Simulation summary

DFT-r2SCAN predicts that Sr3Ag8In3 intermetallic [C2/m, No. 12] has an avg. Bader charge (Sr) of 1.40 e, an avg. Bader charge (Ag) of -0.50 e and an avg. Bader charge (In) of -0.05 e. r2SCAN with HSE06 band edges predicts that a Mg dopant on a Bi site in Bi2P4O13 [C2/c, No. 15] (growth conditions most conducive to defect formation) (remark: further charges may be stable) has a defect formation enthalpy with the Fermi energy at midgap of 0.79 eV.